DFT results

cubic BaMoO3 by r²SCAN -> unit cell volume 66.65 Å³, number of formula units Z 1, volume per atom 13.33 Å³
Cu2HgSiTe3S (Cm) by r²SCAN+rVV10 -> unit cell volume 403.8 Å³, number of atoms in the cell 16
TiS (P-6m2) by GGA-PBEsol -> unit cell volume (Z = 1) 28.64 Å³
LiBa5Nb4O15 (R-3m, No. 166) by r²SCAN -> unit cell volume (hexagonal axes) 1043 Å³, number of formula units Z 3, volume per atom 13.91 Å³
CrTiTaO6 (P42nm, No. 102) by r²SCAN+U -> unit cell volume 193.1 Å³, number of formula units Z 2, volume per atom 10.73 Å³
ordered Rb0.5K0.5Ba0.5Sr0.5I3 (R3, No. 146) by r²SCAN -> unit cell volume (hexagonal axes, 30 atoms) 1557 Å³, volume per atom 51.89 Å³
ordered Mg0.4Hg0.4Zn0.2S (I-4m2, No. 119) by MACE-MPA-0 (machine-learned potential) -> unit cell volume (20 atoms) 481.1 Å³
rock-salt CdS (Fm-3m, No. 225) by GGA-PBE -> unit cell volume (Z = 4) 166.4 Å³
chalcopyrite CdSiAs2 (I-42d) by r²SCAN+D4 -> unit cell volume 378.7 Å³, number of atoms in the cell 16, volume per atom 23.67 Å³
Pt by optB86b-vdW -> unit cell volume (4 atoms) 61.57 Å³
La6Ti3O5Se9 (C2/m) by r²SCAN -> unit cell volume 1955 Å³, number of atoms in the cell 92
Ba(SCN)2 (Pmn21, No. 31) by r²SCAN -> unit cell volume (14 atoms) 321.6 Å³